Q: What does r²SCAN give for monoclinic Fe8Ni2Ge in C2/m, #12?
A: The E above hull is 59 meV/atom, the E_coh is 4.62 eV atom⁻¹, the electronic DOS g(E_F) is 0.59 per eV per atom, the unrenormalized Sommerfeld coefficient γ_0 is 15.3 mJ/(mol K²) and the density is 8.15 g/cm³.

Q: What does r²SCAN give for V2Mo8Al in C2/m?
A: The E above hull is 67 meV/atom, the E_coh is 5.37 eV atom⁻¹, the electronic DOS g(E_F) is 0.68 per eV per atom, the unrenormalized Sommerfeld coefficient γ_0 is 17.6 mJ/(mol K²) and the density is 8.99 g/cm³.

Task: estimate the r²SCAN result for triclinic CoNi7Pt4 in P-1, #2.
Answer: E above hull 22 meV/atom, E_coh 5.09 eV atom⁻¹, electronic DOS g(E_F) 0.90 per eV per atom, unrenormalized Sommerfeld coefficient γ_0 25.3 mJ/(mol K²), density 14.01 g/cm³ and ΔH_f (incl. SOC) -0.083 eV atom⁻¹

Task: estimate the r²SCAN result for SrLa3Pt8 in R3m.
Answer: E above hull 2 meV/atom, E_coh 6.03 eV atom⁻¹, electronic DOS g(E_F) 0.52 per eV per atom, unrenormalized Sommerfeld coefficient γ_0 14.9 mJ/(mol K²), density 14.34 g/cm³ and ΔH_f (incl. SOC) -1.083 eV atom⁻¹

Task: estimate the r²SCAN+U, quasi-harmonic to first order, at constant pressure, with the electrons' part, if any result for tetragonal CaMn4O5 in I-4, #82.
Answer: C_P (r²SCAN+U, T = 300 K) 206 J/(mol K)

Task: estimate the r²SCAN result for orthorhombic Ag2Au3Sn in Cmmm, #65.
Answer: E above hull 59 meV/atom, E_coh 3.25 eV atom⁻¹, electronic DOS g(E_F) 0.28 per eV per atom, unrenormalized Sommerfeld coefficient γ_0 3.96 mJ/(mol K²), density 13.91 g/cm³ and ΔH_f (incl. SOC) -0.030 eV atom⁻¹

Q: What does r²SCAN give for orthorhombic Pd2RhTe2 in Ibam, #72?
A: The E above hull is 0.0 meV/atom, the E_coh is 4.02 eV atom⁻¹, the electronic DOS g(E_F) is 0.33 per eV per atom, the unrenormalized Sommerfeld coefficient γ_0 is 3.85 mJ/(mol K²), the density is 9.73 g/cm³ and the ΔH_f (incl. SOC) is -0.369 eV atom⁻¹.

Task: estimate the r²SCAN result for cubic Li9NS3 in Pm-3m, #221.
Answer: constant-volume heat capacity (Cv, 50 K) 22 J/(mol K), constant-volume heat capacity (Cv, 100 K) 94 J/(mol K), constant-volume heat capacity (Cv, 200 K) 207 J/(mol K), constant-volume heat capacity (Cv, 298 K) 259 J/(mol K), constant-volume heat capacity (Cv, 600 K) 306 J/(mol K) and constant-volume heat capacity (Cv, 1000 K) 317 J/(mol K)